{"compound": "ScTi2N", "space_group": "Cmmm", "method": "PBEsol", "lowest optical phonon at the zone centre (negative if imaginary) [cm⁻¹]": 206.3, "electron-phonon coupling constant λ": 0.346, "electrons' mean free path at 300 K [nm]": 4.511}
{"compound": "Sr2Pd3Zn4Al", "space_group": "P-4m2", "method": "r2SCAN", "permittivity at 633 nm (ε1)": -12, "permittivity at 633 nm (ε2)": 12}
{"compound": "Dy2W3O12", "space_group": "C2/c", "method": "r2SCAN", "elastic constant (C46) [GPa]": 2.5}
{"compound": "Cs3Mg2CdF9", "space_group": "P-3m1", "method": "r2SCAN shifted to the HSE06 gap", "refractive index at long wavelengths": 1.55, "electronic permittivity": 2.40, "refractive index at 589 nm": 1.56, "birefringence at long wavelengths": 0.000, "birefringence at 589 nm": 0.000, "Abbe number": 88}